DFT results

## Ru2RhAl3 (space group Cmmm, no. 65)
PBEsol+DMFT results
electronic heat capacity coefficient: 9.900 mJ/(mol K²)